First-principles data

At the PET-OMat-S (machine-learned potential) level, a (010)-oriented surface of monoclinic Ba1 Pd2 Sb1 Sn1 (space group P21/m) (4.7-Å-thick slab) shows a γ_surf of 0.6 J/m².
At the r²SCAN level, L12 TiAl3 (space group Pm-3m) (+1.5% biaxial strain parallel to (001)) shows a theoretical density of 3.391 g/cm3, a nearest-neighbor distance averaged over all atoms of 2.804 Å, a minimum first-shell distance around Al of 2.804 Å, a first-shell Al bond distance (max.) of 2.838 Å and a strain component in the direction normal to (001) of -0.922 %. In the lab, unstrained TiAl3 (I4/mmm) shows a density of 3.4 g/cm³.
At the r²SCAN level, tetragonal C1 Ir1 Pt1 Y2 (space group P4/mmm) shows an absorption cross section per particle volume (C_abs/V) for a small sphere immersed in water, 400 to 700 nm of 20 μm²/μm³ and an absorption cross section per particle volume (C_abs/V) for a small sphere immersed in water, 700 to 1350 nm of 7.6 μm²/μm³.
At the r2SCAN+rVV10 level, orthorhombic Pa2 Pb2 Se7 (space group Imm2) shows an average QTAIM charge of Pb of 0.98 e, an average QTAIM charge of Pa of 2.15 e and an average QTAIM charge of Se of -0.89 e.
According to PBEsol, orthorhombic Co1 Fe1 Ni1 Pt1 (space group Pmmm) (+1% biaxial strain in (001), no Poisson relaxation) has a near-Fermi-level density of states (DOS, window half-width ≈ 0.2 eV) of 0.770 states/eV per atom, a spin polarization P close to the Fermi level of -44.87 %, a maximum site-projected spin moment of 2.874 μB and a mean biaxial stress (tension positive) of 4.945 GPa.
At the r²SCAN level, Zr3Mn2Rh (space group P4/mmm) shows a Mn-site Vzz of 0.94 ×10²¹ V/m², a Mn quadrupolar asymmetry parameter ηQ of 0.00, a Mn NQCC (absolute value) of 7.51 MHz, a max. NQR freq. (Mn) of 2.25 MHz, a Rh-site Vzz of -5.01 ×10²¹ V/m² and a Rh quadrupolar asymmetry parameter ηQ of 0.00.
At the HSE06 + SOC level, n-type conduction in gamma-Bi2MoO6 shows a maximum PF/τ at 300 K of 7.0 ×10¹⁰ W/(m K² s), a maximum PF/τ at 600 K of 15 ×10¹⁰ W/(m K² s) and a maximum PF/τ at 900 K of 19 ×10¹⁰ W/(m K² s).
According to r²SCAN, hexagonal Ba3 Ir1 O9 Ru1 Yb1 (space group P63mc) has a Ru-site Vzz of 2.14 ×10²¹ V/m², a Ru quadrupolar asymmetry parameter ηQ of 0.60, a Ru NQCC (absolute value) of 23.8 MHz and a max. NQR freq. (Ru) of 6.73 MHz.
At the r2SCAN+rVV10 level, monoclinic C14H12CoN4O5 (space group C2/m) shows a mean atomic volume of 10 Å³ per atom.
According to r²SCAN, monoclinic Ba1 Ni1 Sc1 Se3 (space group C2/m) has a largest sphere-integrated spin magnetic moment of 0.85 μB.
At the r2SCAN+U+rVV10 level, monoclinic CrCl3·6H2O (space group C2/c) shows a μ_Cr of 2.46 μB.
At the r²SCAN level, AgZn2AlS4 (space group I-42m) (at 300 K) shows a lattice heat conductivity of 4.3 W/mK, a lattice thermal conductivity κ_pure of isotopically pure material of 4.4 W/mK, a κ_lat (grain size 100 nm) of 2.2 W/mK, a lattice thermal diffusivity αL of 2.4 mm²/s, an isochoric heat capacity Cv of 1.81 MJ/(m³ K) and a heat-capacity-weighted relative anharmonic linewidth (% of phonon frequency) of 2.0.